Calculated properties

orthorhombic SnPbSeTe [Pmn2₁]
functional: SCAN+rVV10
unit-cell volume (Z = 2): 246.3 Å³
volume per atom: 30.79 Å³

hexagonal ScPt₂Zn₃ [P6/mmm]
functional: GGA-PBEsol
unit cell volume: 95.22 Å³
number of atoms in the cell: 6

orthorhombic BaIrSi₂ [C222₁]
functional: r2SCAN meta-GGA
cell volume V (Z = 12): 978.7 Å³

Ca3PBr3 [Pm-3m]
functional: HSE06 hybrid DFT
unit-cell volume (7 atoms): 203.7 Å³

tetragonal Sn₄CdS₃Se₂ [I4mm]
functional: SevenNet-0 (machine-learned potential)
unit cell volume: 516.0 Å³
number of formula units Z: 2
volume per atom: 25.80 Å³

cubic Mn₂In₂O₇ [Fd3̄m]
functional: r2SCAN meta-GGA
cell volume V (Z = 8): 917.8 Å³

monoclinic ordered Ga₀.₄Al₀.₆As [Cm]
functional: r²SCAN+D4
unit cell volume (20 atoms): 451.9 Å³

cubic Cs₂RbLaF₆ [Fm3̄m]
functional: SOGGA
unit cell volume: 962.6 Å³
number of formula units Z: 4